Calculated properties

| Formula | Symmetry | Method | Effective mass of electrons [mₑ] |
|---|---|---|---|
| Cl7Cu7P12S9 | P6_3mc, #186 | r²SCAN | 3.00 |